Task: estimate the r2SCAN+U result for CsMoCl4 (Cmcm).
Answer: unit cell volume 793.9 Å³ and number of atoms in the cell 24

Q: What does r²SCAN give for Hg3Mg2S4Se (I-4m2, tetragonal)?
A: The unit cell volume is 507.8 Å³, the number of atoms in the cell is 20 and the volume per atom is 25.39 Å³.

Q: What does r²SCAN give for chalcopyrite BeGeAs2?
A: The volume of the conventional unit cell is 317.1 Å³, the number of atoms in the cell is 16 and the volume per atom is 19.82 Å³.

Task: estimate the r²SCAN result for Li3MoO4 (P-1).
Answer: unit cell volume (Z = 2) 143.5 Å³

Task: estimate the r²SCAN result for Bi2CeCaO6 (Pm, monoclinic).
Answer: volume of the unit cell 354.4 Å³ and number of atoms in the cell 20

Task: estimate the r²SCAN result for Ga2Ni2Y (I4/mmm, tetragonal).
Answer: cell volume 160.2 Å³ and number of atoms in the cell 10

Q: What does r²SCAN give for Al3Cu2AgZr2Sc (Amm2, orthorhombic)?
A: The volume of the unit cell (Z = 2) is 310.9 Å³ and the volume per atom is 17.27 Å³.

Q: What does r²SCAN give for Cu4Tl5S4 (I4/m, tetragonal)?
A: The cell volume V (26 atoms) is 567.6 Å³.

Task: estimate the r²SCAN result for ReKBr6 (R-3, rhombohedral).
Answer: unit cell volume (hexagonal axes, 24 atoms) 801.1 Å³

Task: estimate the HISS+SOC result for TaBaO3 (P4/mmm, tetragonal).
Answer: unit cell volume (Z = 1) 67.42 Å³

Q: What does PBE+D3(BJ) give for CdI2-type MgI2?
A: The volume of the conventional unit cell is 100.5 Å³ and the number of atoms in the cell is 3.

Task: estimate the r²SCAN result for Ba2CdZnO2S2 (P3m1).
Answer: cell volume 181.8 Å³ and number of formula units Z 1

Q: What does r2SCAN+rVV10 give for CdBa2P2 (Cmc2_1, orthorhombic)?
A: The unit cell volume (20 atoms) is 605.0 Å³ and the volume per atom is 30.25 Å³.

Q: What does PET-OMat-S (machine-learned potential) give for SnNiBa (P2_13, cubic)?
A: The unit cell volume is 343.4 Å³ and the number of atoms in the cell is 12.

Task: estimate the rev-vdW-DF2 result for TiHfSe2Te2 (C2/m, monoclinic).
Answer: cell volume V 309.8 Å³ and number of formula units Z 2

Task: estimate the MACE-MPA-0 (machine-learned potential) result for Y2RhSn (P21/m).
Answer: unit cell volume 202.4 Å³ and number of formula units Z 2